First-principles data

r2SCAN meta-GGA run on ZnMg₄Se₅ in #160 finished: κ_lat along the a axis at 300 K from the phonon Boltzmann equation in r2SCAN = 15.53 W/m·K, BTE-calculated b-direction phonon thermal conductivity κph at 300 K in r2SCAN = 15.53 W/m·K, lattice thermal conductivity along the c axis at 300 K (BTE, r2SCAN) = 11.01 W/m·K, phonon MFP at 50% of cumulative κL at 300 K from the Boltzmann transport equation with r2SCAN = 72.2 nm, average LTC at 300 K excluding isotope scattering, from r2SCAN Boltzmann transport calculations = 15.02 W/m·K, proportion of the scattering of heat-conducting phonons due to four-phonon processes at 300 K with the r²SCAN meta-GGA = 14.7 %